Computed values

1. C3NbTa4Ti (P3m1, no. 156): DFT-r2SCAN unit cell volume (Z = 1) 123.5 Å³, volume per atom 13.72 Å³
2. Rh (Fm-3m): DFT (LDA) cell volume (4 atoms) 53.01 Å³, volume per atom 13.25 Å³
3. NaInSb2 (Aem2): r2SCAN+rVV10 unit-cell volume (16 atoms) 491.4 Å³
4. B6Ho2Mn3 (Cmmm, no. 65): DFT-PBE unit cell volume (22 atoms) 236.7 Å³
5. UAl3 (Pm-3m): DFT-HSE06 volume of the unit cell 78.92 Å³, number of formula units Z 1, volume per atom 19.73 Å³
6. Co3Ni8Pd (C2/m, no. 12): DFT-PBEsol cell volume 259.0 Å³, number of atoms in the cell 24
7. O14Si4SrTa2 (Pc, no. 7): DFT-r2SCAN cell volume V 596.0 Å³, number of formula units Z 2
8. K2ZrTeO6 (Fm-3m): DFT-r2SCAN unit-cell volume (40 atoms) 518.0 Å³, volume per atom 12.95 Å³
9. Be4Se3Te (I-42m, no. 121): HSEsol cell volume V 287.5 Å³, number of formula units Z 2
10. GaIn3P3Sb (Pmm2, no. 25): SCAN0 unit-cell volume 205.0 Å³, number of atoms in the cell 8, volume per atom 25.63 Å³
11. GeSe4Sr2 (P21/m, no. 11): DFT-PBEsol unit-cell volume (14 atoms) 385.5 Å³
12. Be4LaRh4 (P42/n, no. 86): DFT-r2SCAN unit cell volume (Z = 2) 253.3 Å³
13. LaPd2Te2 (Pnma, no. 62): r2SCAN+rVV10 volume of the conventional unit cell (20 atoms) 486.6 Å³, volume per atom 24.33 Å³
14. Bi2CsS4Tl (P2/m, no. 10): r2SCAN+rVV10 volume of the unit cell 228.1 Å³, number of atoms in the cell 8
15. HfTi5C2 (Pm): PET-OMat-S (machine-learned potential) volume of the unit cell 121.6 Å³, number of formula units Z 1
16. Pt3S4 (Pm-3n, no. 223): DFT-PBEsol cell volume V 270.3 Å³, number of atoms in the cell 14, volume per atom 19.30 Å³
17. cubic Br3CsPb: SevenNet-l3i5 (machine-learned potential) cell volume V 217.3 Å³, number of formula units Z 1
18. RbCrP2Se4S3 (C2): r2SCAN+rVV10 cell volume V (Z = 2) 565.8 Å³
19. GaSeO (P1): DFT-PBEsol cell volume (Z = 2) 99.77 Å³, volume per atom 16.63 Å³
20. HfSnTi2 (Cmcm, no. 63): DFT-PBEsol conventional cell volume 296.6 Å³, number of formula units Z 4
21. AlNi2Th (Pmma, no. 51): DFT-r2SCAN unit cell volume 139.0 Å³, number of formula units Z 2
22. EuGeIr2Si (I4mm, no. 107): DFT-r2SCAN volume of the conventional unit cell 176.9 Å³, number of atoms in the cell 10
23. Al5Ni6Si (Cmmm, no. 65): r2SCAN+rVV10 unit cell volume 275.7 Å³, number of atoms in the cell 24
24. O6Pb2SnTi (Pmm2, no. 25): DFT-PBEsol cell volume V (10 atoms) 131.4 Å³